Simulation summary

Calculations on Hg$_2$Cd$_2$SeTe$_3$ (Fmm2, No. 42) with PET-OMAD-S (machine-learned potential) (remark: without LO-TO splitting) yield a top optical phonon of 173 cm⁻¹.
With r²SCAN+rVV10 shifted to the HSE06 gap, we obtain for In$_2$Sr$_5$As$_6$ (Pbam, No. 55) a calculated onset above band gap of 0.56 eV, an onset of direct absorption at 10 per μm of 2.00 eV, a direct absorption at 589 nm of 12 per μm and an efficiency of an ideal solar cell 0.5 μm thick by direct absorption of 16.8 %.